{"formula": "Pb(VO)₂(PO₄)₂", "sg": "P2₁/c, #14", "xc": "r2SCAN+U", "remark": "Some of its fitted couplings may be false, so none of these values can be relied on", "mean field temperature [K]": 8.2, "Curie Weiss temperature [K]": -2.2}
{"formula": "LiTlHPO₃", "sg": "C2, #5", "case": "Cl atom occupying an O lattice site, site 4c at 0.15 0.56 0.59", "xc": "HSE06", "transition level above valence band (+1/-1) [eV]": 3.35, "transition level below conduction band (+1/-1) [eV]": 1.78}
{"formula": "P6₃/mmc PdTe(101̄0) contact to R3̄m NaN₃(011̄2)", "xc": "r2SCAN+rVV10 with HSE06 band edges", "remark": "this method failed a lab check: a barrier's change between two metals on one substrate", "electron barrier [eV]": 3.83, "hole barrier [eV]": 1.41}
{"formula": "C₇H₉NO₃", "sg": "P2₁2₁2₁, #19", "xc": "r2SCAN+rVV10", "distance to the next valence band [eV]": 0.00}
{"formula": "diniobium carbide", "sg": "P3̄m1, #164", "xc": "r²SCAN", "density [g/cm³]": 7.75, "energy above competing phases [meV/atom]": 11, "cohesive energy [eV/atom]": 7.39, "states at Fermi level [per eV per atom]": 0.28, "lab value": "density 7.85 g/cm³ (Mo2C type, x-ray); Nb2C (hexagonal, P63/mmc): cohesive energy 8.1 eV per atom (atomization energy from thermochemical data at 298 K)"}
{"formula": "C₃₀H₂₄CdN₄O₈", "sg": "P1̄, #2", "xc": "r2SCAN+rVV10", "gap slope with pressure [meV/GPa]": -34.4, "calculated gap slope with log volume [eV]": 0.43, "calculated least direct gap slope with log volume [eV]": 0.36, "hydrostatic bulk modulus [GPa]": 12.6}
{"formula": "TaPdCu", "sg": "P-6m2", "xc": "PBEsol", "formation energy [eV/atom]": -0.19}
{"formula": "Sr₂Cd₃O₅", "sg": "Immm, #71", "case": "on the lattice of Sr2Zn3O5", "xc": "PBEsol", "lowest optical phonon at the zone centre (negative if imaginary) [cm⁻¹]": -315.5}